Computed values

| formula | symmetry | case | functional | remark | result |
|---|---|---|---|---|---|
| hexagonal Sr5Ga5Pb | P-6m2, No. 187 | - | MS-PBEl | - | electronic DOS in a window of about ±0.4 eV centered on the Fermi energy 0.362 states/eV per atom |
| orthorhombic FeCdSn5 | Ama2, No. 40 | - | DFT (PBEsol) | - | electronic DOS in a window of about ±0.4 eV centered on the Fermi energy 0.591 states/eV per atom |
| NbS | P3m1 | Co substituting for Nb, 1 in 18 | r2SCAN+rVV10 | - | electronic DOS in a window of about ±0.4 eV centered on the Fermi energy 0.515 states/eV per atom |
| orthorhombic Zr2ScPt3Zn3 | Amm2, No. 38 | - | DFT (PBEsol) | - | electronic DOS in a window of about ±0.4 eV centered on the Fermi energy 0.661 states/eV per atom; maximum zone-centre vibrational frequency of the computational cell 222.6 cm-1; mixing energy relative to ScPtZn and ZrPtZn in the P-62m structure 2.789 meV/atom |
| trigonal CSe2 | P-3m1, No. 164 | - | r2SCAN+rVV10 | - | electronic DOS in a window of about ±0.4 eV centered on the Fermi energy 0.538 states/eV per atom; total energy with respect to the Pbcn structure 756.4 meV/atom |
| monoclinic Pd6Al5 | C2/m, No. 12 | copper substituting for palladium (Cu(Pd)) (13-fold site), sublattice concentration 1/18 | DFT (r2SCAN) | - | electronic DOS in a window of about ±0.4 eV centered on the Fermi energy 0.349 states/eV per atom |
| SrFe2PAs | I4mm | Sn substituting for As, 1 in 5 | r2SCAN+SOC | - | electronic DOS in a window of about ±0.4 eV centered on the Fermi energy 0.659 states/eV per atom |
| tetragonal MoFeRh14 | P4/mmm, No. 123 | - | DFT (r2SCAN) | doubtful | electronic DOS in a window of about ±0.4 eV centered on the Fermi energy 1.105 states/eV per atom; spin polarization P close to the Fermi level 1.75 %; highest spin moment of any atom 3.431 Bohr magnetons |
| orthorhombic Ta3NbW5 | Imm2, No. 44 | - | r2SCAN-L | - | electronic DOS in a window of about ±0.4 eV centered on the Fermi energy 0.687 states/eV per atom |
| Nb3Ni | Pm-3n | neutral Nb vacancy, 32-atom cell | DFT (PBEsol) | - | electronic DOS in a window of about ±0.4 eV centered on the Fermi energy 1.071 states/eV per atom |
| Ag2CuGeSe2Te2 | P1 | - | DFT (r2SCAN) | - | electronic DOS in a window of about ±0.4 eV centered on the Fermi energy 0.328 states/eV per atom |
| cubic La6AlInC2 | Fm-3m, No. 225 | - | DFT-LDA | - | electronic DOS in a window of about ±0.4 eV centered on the Fermi energy 0.733 states/eV per atom |
| triclinic Ta8MnMo | P-1, No. 2 | - | DFT (PBEsol) | - | electronic DOS in a window of about ±0.4 eV centered on the Fermi energy 0.921 states/eV per atom; modulus of rigidity (Hill average) 67.44 GPa; modulus of elasticity (Hill average) 183.6 GPa; maximum zone-centre vibrational frequency of the computational cell 232.1 cm-1; mixing energy relative to Ta4Mo and Ta4Mn in the I4/m structure 4.732 meV/atom; Poisson's ratio (Hill) 0.361 |
| Fe2Ga2S5 | - | indium substituting for iron (In(Fe)) in a sheet, sublattice concentration 1/8 | DFT (r2SCAN) | not the ground state; doubtful: the cells may be in different spin or electronic states, so their differences needn't come from the stated change | electronic DOS in a window of about ±0.4 eV centered on the Fermi energy 0.276 states/eV per atom |
| tetragonal Sr2Mg5In3 | P-4m2, No. 115 | neutral strontium self-interstitial (Sr(i)), cell size N_atoms = 30 | optB88-vdW | - | electronic DOS in a window of about ±0.4 eV centered on the Fermi energy 0.415 states/eV per atom |
| tetragonal ZrNi2SiGe | I4mm, No. 107 | superlattice period 1 + 1 | hybrid DFT (HSE06) | - | electronic DOS in a window of about ±0.4 eV centered on the Fermi energy 0.390 states/eV per atom |
| ZrNbGaC | P-6m2 | P-6m2 order with 33% unlike pairs | r2SCAN+rVV10 | - | electronic DOS in a window of about ±0.4 eV centered on the Fermi energy 0.329 states/eV per atom |
| Co3Ni3Pt2 | Pmmn | 2 + 2 superlattice | DFT (PBEsol) | - | electronic DOS in a window of about ±0.4 eV centered on the Fermi energy 1.212 states/eV per atom; spin polarization P close to the Fermi level -50.42 %; highest spin moment of any atom 1.741 Bohr magnetons; MCA energy (positive for easy-axis anisotropy) 0.080 meV/atom; magnetocrystalline anisotropy energy density (positive for an easy axis) 1.093 MJ/m³; element-resolved orbital moment for the most magnetic element 0.062 Bohr magnetons |
| cubic V3Ru | Fm-3m, No. 225 | - | optB88-vdW | - | electronic DOS in a window of about ±0.4 eV centered on the Fermi energy 0.701 states/eV per atom |
| hexagonal Mg2LaZn3 | P6/mmm, No. 191 | cadmium substituting for magnesium (Cd(Mg)), sublattice concentration 1/12 | vdW-DF2 | - | electronic DOS in a window of about ±0.4 eV centered on the Fermi energy 0.545 states/eV per atom |
| hexagonal Nb2NiAl3 | P6_3/mmc, No. 194 | neutral aluminum-on-niobium antisite defect (Al(Nb)), cell size N_atoms = 36 | BEEF-vdW | - | electronic DOS in a window of about ±0.4 eV centered on the Fermi energy 0.531 states/eV per atom |
| rhombohedral RuCo7Si8 | R3, No. 146 | - | OFR2 | - | electronic DOS in a window of about ±0.4 eV centered on the Fermi energy 0.542 states/eV per atom |
| Co9Ag7 | P3m1 | Ni substituting for Co (site 8 of 9), 11.1% Ni | SCAN+rVV10 | - | electronic DOS in a window of about ±0.4 eV centered on the Fermi energy 0.659 states/eV per atom; spin polarization P close to the Fermi level -59.77 %; total spin magnetic moment of the cell 15.77 Bohr magnetons; highest spin moment of any atom 2.047 Bohr magnetons |
| hexagonal TiS | P-6m2, No. 187 | - | SOGGA | - | electronic DOS in a window of about ±0.4 eV centered on the Fermi energy 0.335 states/eV per atom |
| trigonal Cd2Sn4Se5Te | P3m1, No. 156 | - | DFT-LDA | - | electronic DOS in a window of about ±0.4 eV centered on the Fermi energy 0.153 states/eV per atom |
| Heusler TiCo2Al | Fm-3m, No. 225 | mercury substituting for aluminum (Hg(Al)), sublattice concentration 1/8 | r2SCAN+rVV10 | - | electronic DOS in a window of about ±0.4 eV centered on the Fermi energy 0.423 states/eV per atom; spin polarization P close to the Fermi level 58.18 %; total spin magnetic moment of the cell 7.073 Bohr magnetons; highest spin moment of any atom 0.818 Bohr magnetons |
| trigonal Mg3ZnAl3Ge2 | P31m, No. 157 | neutral zinc-on-aluminum antisite defect (Zn(Al)), cell size N_atoms = 27 | r2SCAN+SOC | - | electronic DOS in a window of about ±0.4 eV centered on the Fermi energy 0.247 states/eV per atom |
| trigonal SrCaAu2Bi2 | P3m1, No. 156 | superlattice period 1 + 1 | optB86b-vdW | - | electronic DOS in a window of about ±0.4 eV centered on the Fermi energy 0.185 states/eV per atom |
| V10Ga6C | P-31m | Ta substituting for V (site 1 of 3), 1 in 20 | hybrid DFT (HSE06) | - | electronic DOS in a window of about ±0.4 eV centered on the Fermi energy 0.488 states/eV per atom |
| tetragonal Mg2YSnN | P4/mmm, No. 123 | neutral tin-on-yttrium antisite defect (Sn(Y)), cell size N_atoms = 30 | AM05 | - | electronic DOS in a window of about ±0.4 eV centered on the Fermi energy 0.160 states/eV per atom |
| La6PtSe3S2 | P-1 | neutral Pt-on-S antisite, 36-atom cell | DFT (PBEsol) | - | electronic DOS in a window of about ±0.4 eV centered on the Fermi energy 0.640 states/eV per atom |
| Ti3AlC | Cmcm | Si substituting for C, 1 in 6 | optPBE-vdW | - | electronic DOS in a window of about ±0.4 eV centered on the Fermi energy 0.721 states/eV per atom |